Calculated properties

With r2SCAN, we obtain for the La-Zn-Sn compound La₄ZnSn₈ (space group Pmm2) a distance to the convex hull of 14 meV per atom, an energy of cohesion of 4.01 eV per atom, a D(EF) of 0.32 per eV per atom, a bare linear specific-heat coefficient γb of 9.8 mJ/(mol K²), a theoretical density of 6.96 g/cc and a formation enthalpy with spin-orbit coupling of -0.680 eV per atom. With r2SCAN, we obtain for the Mn-Pd-Cu-Au compound MnPdCuAu (space group I4̄m2) a distance to the convex hull of 0.0 meV per atom, an energy of cohesion of 3.98 eV per atom, a D(EF) of 0.24 per eV per atom, a bare linear specific-heat coefficient γb of 2.28 mJ/(mol K²), a theoretical density of 11.99 g/cc and a formation enthalpy with spin-orbit coupling of -0.330 eV per atom. With r2SCAN, we obtain for the Zr-Ir-Cu compound Zr₄IrCu (space group Cmmm) a distance to the convex hull of 25 meV per atom, an energy of cohesion of 6.05 eV per atom, a D(EF) of 0.44 per eV per atom, a bare linear specific-heat coefficient γb of 6.24 mJ/(mol K²), a theoretical density of 8.89 g/cc and a formation enthalpy with spin-orbit coupling of -0.419 eV per atom. Calculations on the Sr-Ag-In compound SrAg₃In (space group Imma) with r2SCAN yield a distance to the convex hull of 86 meV per atom, an energy of cohesion of 2.77 eV per atom, a D(EF) of 0.54 per eV per atom, a bare linear specific-heat coefficient γb of 6.35 mJ/(mol K²) and a theoretical density of 7.20 g/cc. Calculations on CrIrTe4 (space group C2/m) with r²SCAN+rVV10 yield a distance to the convex hull of 66 meV per atom, an energy of cohesion of 3.86 eV per atom, a D(EF) of 0.52 per eV per atom, a bare linear specific-heat coefficient γb of 7.38 mJ/(mol K²), a theoretical density of 8.29 g/cc and a formation enthalpy with spin-orbit coupling of -0.303 eV per atom. With r2SCAN, we obtain for Ca₃MoN₃ (calcium molybdenum nitride) (space group Cmcm) a distance to the convex hull of 0.0 meV per atom, an energy of cohesion of 4.81 eV per atom, a D(EF) of 0.05 per eV per atom, a bare linear specific-heat coefficient γb of 0.77 mJ/(mol K²) and a theoretical density of 3.76 g/cc. With r2SCAN, we obtain for the Ba-Au-Zn-Ga compound BaAuZnGa₂ (space group I4̄m2) a distance to the convex hull of 63 meV per atom, an energy of cohesion of 3.01 eV per atom, a D(EF) of 0.56 per eV per atom, a bare linear specific-heat coefficient γb of 6.60 mJ/(mol K²), a theoretical density of 7.96 g/cc and a formation enthalpy with spin-orbit coupling of -0.492 eV per atom. With r2SCAN, we obtain for the Au-Zn-Ga compound Au₄Zn₈Ga (space group Pmm2) a distance to the convex hull of 105 meV per atom, an energy of cohesion of 2.27 eV per atom, a D(EF) of 0.26 per eV per atom, a bare linear specific-heat coefficient γb of 8.1 mJ/(mol K²), a theoretical density of 10.59 g/cc and a formation enthalpy with spin-orbit coupling of -0.100 eV per atom. With r2SCAN, we obtain for the Fe-Rh-Ga compound FeRhGa₂ (space group P4/mmm) a distance to the convex hull of 116 meV per atom, an energy of cohesion of 4.29 eV per atom, a D(EF) of 0.18 per eV per atom, a bare linear specific-heat coefficient γb of 1.68 mJ/(mol K²) and a theoretical density of 9.37 g/cc. Calculations on Ba2ScIrO6 (space group Fm-3m) with r2SCAN yield a distance to the convex hull of 0.0 meV per atom, an energy of cohesion of 5.87 eV per atom, a D(EF) of 0.28 per eV per atom, a bare linear specific-heat coefficient γb of 6.7 mJ/(mol K²), a theoretical density of 7.47 g/cc and a formation enthalpy with spin-orbit coupling of -2.659 eV per atom. Calculations on the Sm-Ni-In compound SmNiIn (space group P6̄2m) with r2SCAN yield a distance to the convex hull of 3 meV per atom, a D(EF) of 0.94 per eV per atom, a bare linear specific-heat coefficient γb of 6.69 mJ/(mol K²) and a theoretical density of 8.64 g/cc. Calculations on the Ti-Mo-Ga compound TiMoGa₆ (space group P4/mmm) with r2SCAN yield a distance to the convex hull of 35 meV per atom, an energy of cohesion of 3.67 eV per atom, a D(EF) of 0.38 per eV per atom, a bare linear specific-heat coefficient γb of 7.28 mJ/(mol K²) and a theoretical density of 7.73 g/cc.